Simulation summary

crystal, symmetry, theory, result
C15H12BF4N3O, P-1, r2SCAN+rVV10, quadrupole coupling size (O) 7.97 MHz; highest NQR line (O) 2.23 MHz
RbSrScF6, Imma, DFT-r2SCAN, quadrupole coupling size (Sr) 65.8 MHz; highest NQR line (Sr) 10.2 MHz; field gradient Vzz (Sc) 5.80 ×10²¹ V/m²; field gradient's asymmetry (Sc) 0.13; quadrupole coupling size (Sc) 30.9 MHz; highest NQR line (Sc) 6.60 MHz
GeSb2Sc6Te3, "C2/m, monoclinic", DFT-r2SCAN, quadrupole coupling size (Sb) 10.0 MHz; highest NQR line (Sb) 2.92 MHz
AmCuOS, "P4/nmm, tetragonal", DFT-r2SCAN, quadrupole coupling size (O) 0.086 MHz; highest NQR line (O) 0.026 MHz; field gradient Vzz (S) -1.08 ×10²¹ V/m²; field gradient's asymmetry (S) 0.00; quadrupole coupling size (S) 1.80 MHz; highest NQR line (S) 0.902 MHz
WTeSe3I, P-1, r2SCAN+rVV10, quadrupole coupling size (I) 510 MHz; highest NQR line (I) 148 MHz
Ca2CuTeO6, P21/c, r2SCAN+U, quadrupole coupling size (Cu) 121 MHz; highest NQR line (Cu) 60.5 MHz; field gradient Vzz (Te) 7.82 ×10²¹ V/m²; field gradient's asymmetry (Te) 0.16
BiHfNbO6, P42nm, DFT-r2SCAN, quadrupole coupling size (Hf) 751 MHz; highest NQR line (Hf) 152 MHz; field gradient Vzz (Nb) -3.85 ×10²¹ V/m²; field gradient's asymmetry (Nb) 0.37; quadrupole coupling size (Nb) 29.8 MHz; highest NQR line (Nb) 4.91 MHz
Cl2HRb3, "P-3m1, trigonal", r2SCAN+rVV10, quadrupole coupling size (Cl) 0.904 MHz; highest NQR line (Cl) 0.452 MHz
ScTaC, Pmmn, DFT-r2SCAN, quadrupole coupling size (Ta) 2268 MHz; highest NQR line (Ta) 485 MHz; field gradient Vzz (C) -0.58 ×10²¹ V/m²; field gradient's asymmetry (C) 0.63
AsPd6Sr2, "C2/m, monoclinic", DFT-r2SCAN, quadrupole coupling size (As) 39.4 MHz; highest NQR line (As) 21.1 MHz
MgNi2Si2, "I4/mmm, tetragonal", DFT-r2SCAN, quadrupole coupling size (Ni) 0.315 MHz; highest NQR line (Ni) 0.157 MHz; field gradient Vzz (Si) -0.73 ×10²¹ V/m²; field gradient's asymmetry (Si) 0.00
BaCrO10Si4, "P4/ncc, tetragonal", r2SCAN+U, quadrupole coupling size (Cr) 24.7 MHz; highest NQR line (Cr) 12.4 MHz; field gradient Vzz (Si) -3.06 ×10²¹ V/m²; field gradient's asymmetry (Si) 0.23